Simulation summary

Cs2CaI2Cl2 [I4/mmm] | PBEsol (remark: doubtful) | electron band mass 0.59 mₑ